Simulation summary

alpha-dysprosium(III) sulfide (Dy2S3) by r2SCAN meta-GGA => CV,m at 50 K 32.5 J/(mol K), CV,m at 100 K 72.0 J/(mol K), CV,m at 200 K 105.5 J/(mol K), CV,m at 298 K 115.5 J/(mol K), CV,m at 600 K 122.5 J/(mol K), CV,m at 1000 K 124.0 J/(mol K)
1T-platinum disulfide (PtS2) by r2SCAN+rVV10 => CV,m at 50 K 11.7 J/(mol K), CV,m at 100 K 30.3 J/(mol K), CV,m at 200 K 55.8 J/(mol K), CV,m at 298 K 65.1 J/(mol K), CV,m at 600 K 72.3 J/(mol K), CV,m at 1000 K 73.8 J/(mol K); vs measured: heat capacity = 15.75 cal/(mol K) (298 K)
LaMnSbO (P4/nmm) by r2SCAN meta-GGA => CV,m at 50 K 30.0 J/(mol K), CV,m at 100 K 60.0 J/(mol K), CV,m at 200 K 84.0 J/(mol K), CV,m at 298 K 91.6 J/(mol K), CV,m at 600 K 97.6 J/(mol K), CV,m at 1000 K 98.8 J/(mol K)
elpasolite Cs2NaBiF6 by r2SCAN meta-GGA => CV,m at 50 K 103 J/(mol K), CV,m at 100 K 169 J/(mol K), CV,m at 200 K 218 J/(mol K), CV,m at 298 K 233 J/(mol K), CV,m at 600 K 245 J/(mol K), CV,m at 1000 K 248 J/(mol K)
γ′-gallium selenide (GaSe) by r2SCAN+rVV10 => CV,m at 50 K 16.0 J/(mol K), CV,m at 100 K 32.0 J/(mol K), CV,m at 200 K 43.8 J/(mol K), CV,m at 298 K 47.0 J/(mol K), CV,m at 600 K 49.2 J/(mol K), CV,m at 1000 K 49.6 J/(mol K); vs measured: GaSe (phase not stated): heat capacity = 11.594 cal/(mol K) (298 K)
CaCoTeO6 (C2) by r2SCAN+U => CV,m at 50 K 18.0 J/(mol K), CV,m at 100 K 56.7 J/(mol K), CV,m at 200 K 120.6 J/(mol K), CV,m at 298 K 161.1 J/(mol K), CV,m at 600 K 204.3 J/(mol K), CV,m at 1000 K 216.9 J/(mol K)
HfV2O6 (C2/m) by r2SCAN+U => CV,m at 50 K 24.3 J/(mol K), CV,m at 100 K 65.7 J/(mol K), CV,m at 200 K 128.7 J/(mol K), CV,m at 298 K 163.8 J/(mol K), CV,m at 600 K 204.3 J/(mol K), CV,m at 1000 K 216.9 J/(mol K)
Cs2Rb2ZnAs2 (R-3m) by r2SCAN+rVV10 => CV,m at 50 K 117.6 J/(mol K), CV,m at 100 K 151.2 J/(mol K), CV,m at 200 K 166.6 J/(mol K), CV,m at 298 K 170.8 J/(mol K), CV,m at 600 K 173.6 J/(mol K), CV,m at 1000 K 174.3 J/(mol K)